With HSE06, we obtain for fluorite-type LaH2 (space group Fm-3m) a cell volume of 180.5 Å³, a number of atoms in the cell of 12 and a volume per atom of 15.04 Å³.
With r²SCANh, we obtain for Na2ZrS3 (space group C2/m) a volume of the conventional unit cell (Z = 4) of 503.3 Å³ and a volume per atom of 20.97 Å³.